Ag2AlGaSe2Te2 (C2) was studied in PET-MAD-S 1.6 (machine-learned potential), where its lowest optical phonon at the zone centre (negative if imaginary) equals 25.70 cm⁻¹.
Within DFT-r2SCAN, 9R-BaRuO₃ (under +5.4% shear between [11̄00] and [112̄0]) is found to have a lowest optical phonon at the zone centre (negative if imaginary) of 69.35 cm⁻¹.
Within DFT-HSE06, Mo7 Ti1 (P4/mmm) (under biaxial strain of -3% in the (001) plane) is found to have a lowest optical phonon at the zone centre (negative if imaginary) of 159.6 cm⁻¹.
Cd4 S2 Se1 Te1 (P3m1) (-3% axial strain in the [0001] direction) was studied in Stillinger-Weber (force field), where its lowest optical phonon at the zone centre (negative if imaginary) equals 48.52 cm⁻¹.
C1 F1 Na1 O3 Sr1 (P6̄m2) was studied in SevenNet-l3i5 (machine-learned potential), where its lowest optical phonon at the zone centre (negative if imaginary) equals -117.6 cm⁻¹.
Co1 Pt2 Si1 (Fmmm) was studied in PET-OMat-S (machine-learned potential), where its lowest optical phonon at the zone centre (negative if imaginary) equals 34.19 cm⁻¹.
Al1 Bi1 O2 S1 (P4mm) was studied in DFT-PBEsol, where its lowest optical phonon at the zone centre (negative if imaginary) equals 135.7 cm⁻¹.
Within rVV10, In4 S1 Se3 (R3m) (biaxially strained by +2% in the (0001) plane, cell otherwise fixed) is found to have a lowest optical phonon at the zone centre (negative if imaginary) of 17.85 cm⁻¹.
Within DFT-PBEsol, K2 Na1 P1 (F4̄3m) is found to have a lowest optical phonon at the zone centre (negative if imaginary) of 101.3 cm⁻¹ and a birefringence (extraordinary less ordinary index) of 0.000.
Cs2 Te4 Ti1 Zn1 (I4̄2m) was studied in DFT-r2SCAN, where its lowest optical phonon at the zone centre (negative if imaginary) equals 35.06 cm⁻¹.
Within PET-OMAD-S (machine-learned potential), BaSc4Ga5 (P4/mmm) is found to have a lowest optical phonon at the zone centre (negative if imaginary) of 56.71 cm⁻¹.
Lu1 Ni2 Si2 (I4/mmm) was studied in PET-OMat-S (machine-learned potential), where its lowest optical phonon at the zone centre (negative if imaginary) equals 134.8 cm⁻¹.
Within DFT-PBEsol, Cl6 Rb1 Re1 (R3̄) is found to have a lowest optical phonon at the zone centre (negative if imaginary) of 40.83 cm⁻¹.
Within MACE-MPA-0 (machine-learned potential), Al1 Cu1 Hg2 S4 (I4̄2m) (constrained to the CuHg₂AlSe₄ lattice) is found to have a lowest optical phonon at the zone centre (negative if imaginary) of 28.58 cm⁻¹.
Within PET-MAD-S 1.6 (machine-learned potential), Al1 As3 In3 P1 (Pmm2) (at 4 GPa) is found to have a lowest optical phonon at the zone centre (negative if imaginary) of 45.39 cm⁻¹.
YCo2Sn (Fm-3m) was studied in DFT-HSE06 (remark: doubtful), where its lowest optical phonon at the zone centre (negative if imaginary) equals 137.1 cm⁻¹.